Computed values

| formula | space group | system | method | remark | result |
|---|---|---|---|---|---|
| MgRh4CoGa2 | P4/mmm, No. 123 | - | DFT (LDA) | - | mean density of states in a window of roughly ±0.2 eV centred on EF 0.806 states/eV per atom; degree of spin polarisation around EF -53.60 %; max. atomic spin moment ms 1.923 μ_B |
| Ti4Al3 | P63/m | (0001) surface, 4.5 Å film | hybrid DFT (HSE06) | - | mean density of states in a window of roughly ±0.2 eV centred on EF 0.881 states/eV per atom |
| AgIr7 | P4/mmm, No. 123 | -1.5% biaxial strain parallel to (110) | DFT-PBEsol | - | mean density of states in a window of roughly ±0.2 eV centred on EF 0.841 states/eV per atom; E(ε) − E(0) 11.45 meV per atom; mean biaxial stress (tension positive) -8.815 GPa |
| BaYPd2Ga2 | P-3m1 | (11-20) surface, 9.0 Å film | SCAN+rVV10 | - | mean density of states in a window of roughly ±0.2 eV centred on EF 0.732 states/eV per atom |
| PtPd | Pmmn, No. 59 | - | vdW-DF2 | - | mean density of states in a window of roughly ±0.2 eV centred on EF 1.968 states/eV per atom; mean Fermi velocity ⟨vF⟩ 2.577 10⁵ m/s; free-carrier plasma energy averaged over all directions 6.440 eV; bulk resistivity × MFP, directional mean 5.174 10⁻¹⁶ Ω m² |
| Sc4AgAl3 | Pmmm, No. 47 | - | hybrid DFT (HSE06) | - | mean density of states in a window of roughly ±0.2 eV centred on EF 0.468 states/eV per atom |
| In2NP | P4/nmm, No. 129 | at 2 GPa | DFT-PBEsol | - | mean density of states in a window of roughly ±0.2 eV centred on EF 0.236 states/eV per atom |
| TaIrNi | P63/mmc, No. 194 | - | HISS | - | mean density of states in a window of roughly ±0.2 eV centred on EF 0.180 states/eV per atom |
| Y6AlGaN2 | Fm-3m, No. 225 | [110]–[001] shear strain: +4.5% | r²SCAN+SOC | - | mean density of states in a window of roughly ±0.2 eV centred on EF 0.383 states/eV per atom; E(ε) − E(0) 9.252 meV per atom; shear stress τ 3.059 GPa |
| WNbCSi | Pmm2, No. 25 | lattice parameters set to WMoCSi values | hybrid DFT (HSE06) | - | mean density of states in a window of roughly ±0.2 eV centred on EF 0.444 states/eV per atom; mean Fermi velocity ⟨vF⟩ 4.290 10⁵ m/s |
| Nb2PtCo3 | R-3m | - | DFT (LDA) | doubtful: the average over energy may be far from the value at the Fermi level itself, and can even change the other way | mean density of states in a window of roughly ±0.2 eV centred on EF 1.505 states/eV per atom |
| VPdTe4 | Cm, No. 8 | - | r²SCAN+rVV10 | - | mean density of states in a window of roughly ±0.2 eV centred on EF 0.410 states/eV per atom; degree of spin polarisation around EF 7.91 %; max. atomic spin moment ms 1.465 μ_B |
| TiMo3 | Fm-3m, No. 225 | +2% biaxial strain parallel to (111) | vdW-DF | - | mean density of states in a window of roughly ±0.2 eV centred on EF 0.807 states/eV per atom; mean Fermi velocity ⟨vF⟩ 5.537 10⁵ m/s |
| Ba2SrNa | Cmmm | - | rSCAN | - | mean density of states in a window of roughly ±0.2 eV centred on EF 1.295 states/eV per atom; mean Fermi velocity ⟨vF⟩ 2.527 10⁵ m/s |
| MnFe2Al | F-43m, No. 216 | - | DFT (r2SCAN) | not the ground state | mean density of states in a window of roughly ±0.2 eV centred on EF 0.356 states/eV per atom; mean Fermi velocity ⟨vF⟩ 5.410 10⁵ m/s; degree of spin polarisation around EF 8.33 %; polycrystalline shear modulus in the Voigt-Reuss-Hill approximation 65.44 GPa; Young's modulus (Voigt–Reuss–Hill average) 171.8 GPa; elastic stiffness constant C11 188.5 GPa |
| ZnV2Se4 | C2/m, No. 12 | - | DFT-PBEsol | - | mean density of states in a window of roughly ±0.2 eV centred on EF 0.505 states/eV per atom |
| Sr2NiCuP2 | P-6m2, No. 187 | - | rMS-RPBEl | - | mean density of states in a window of roughly ±0.2 eV centred on EF 0.353 states/eV per atom |
| CaTiH4 | R-3m, No. 166 | - | DFT-PBEsol | - | mean density of states in a window of roughly ±0.2 eV centred on EF 0.293 states/eV per atom; polycrystalline shear modulus in the Voigt-Reuss-Hill approximation 49.02 GPa; Young's modulus (Voigt–Reuss–Hill average) 123.5 GPa; elastic stiffness constant C11 143.3 GPa; elastic stiffness constant C12 60.04 GPa; elastic stiffness constant C13 44.83 GPa |
| NiPt6In | P4/mmm, No. 123 | -1% biaxial strain parallel to (100) | DFT (r2SCAN) | - | mean density of states in a window of roughly ±0.2 eV centred on EF 1.184 states/eV per atom; E(ε) − E(0) 2.129 meV per atom; mean biaxial stress (tension positive) -2.431 GPa |
| ZrZn3 (0001) | P63/mmc, No. 194 | t_film = 10.8 Å | r²SCAN+SOC | - | mean density of states in a window of roughly ±0.2 eV centred on EF 0.592 states/eV per atom |
| NiCu2Al4 | Cmmm, No. 65 | lattice parameters set to IrCu2Al4 values | DFT (LDA) | - | mean density of states in a window of roughly ±0.2 eV centred on EF 0.199 states/eV per atom |
| RhPdNi2Ga2 | P4mm, No. 99 | - | BEEF-vdW | - | mean density of states in a window of roughly ±0.2 eV centred on EF 0.773 states/eV per atom |
| IrZn6 | Fm-3m, No. 225 | - | AM05 | - | mean density of states in a window of roughly ±0.2 eV centred on EF 0.305 states/eV per atom |
| NbNiSi3 | Cmmm, No. 65 | ε = +1.6% along [001], all other strain components zero | r²SCAN+rVV10 | - | mean density of states in a window of roughly ±0.2 eV centred on EF 0.469 states/eV per atom; E(ε) − E(0) 2.840 meV per atom; uniaxial stress (+ tensile, − compressive) 3.960 GPa |
| Mg3Ti4Al | P4/mmm, No. 123 | - | rSCAN | - | mean density of states in a window of roughly ±0.2 eV centred on EF 0.724 states/eV per atom |
| TiPdAu | I4mm, No. 107 | ε_[110] = -1%, uniaxial | DFT-PBEsol | - | mean density of states in a window of roughly ±0.2 eV centred on EF 0.509 states/eV per atom; mean Fermi velocity ⟨vF⟩ 3.683 10⁵ m/s; E(ε) − E(0) 1.513 meV per atom; uniaxial stress (+ tensile, − compressive) -2.669 GPa |
| Lu2Cu2In | P4/mbm, No. 127 | - | r²SCAN+SOC | - | mean density of states in a window of roughly ±0.2 eV centred on EF 0.659 states/eV per atom |
| HfNb2TiO8 (010) | Imm2, No. 44 | t_film = 10.1 Å | HISS | - | mean density of states in a window of roughly ±0.2 eV centred on EF 0.295 states/eV per atom |
| Zn2In | Cmcm | - | PBEsol+SOC | - | mean density of states in a window of roughly ±0.2 eV centred on EF 0.320 states/eV per atom |
| Pt2PdSe6 | P-31m, No. 162 | [11-20]–[1-100] shear strain: +0.75% | r²SCAN+D3(BJ) | - | mean density of states in a window of roughly ±0.2 eV centred on EF 0.236 states/eV per atom; E(ε) − E(0) 0.207 meV per atom; shear stress τ 0.433 GPa |
| ScAu5 | F-43m, No. 216 | - | PBEsol+SOC | - | mean density of states in a window of roughly ±0.2 eV centred on EF 0.550 states/eV per atom |
| CrCo5Ga4 | P4/mmm | - | optB86b-vdW | - | mean density of states in a window of roughly ±0.2 eV centred on EF 0.639 states/eV per atom; degree of spin polarisation around EF 51.41 %; max. atomic spin moment ms 1.481 μ_B |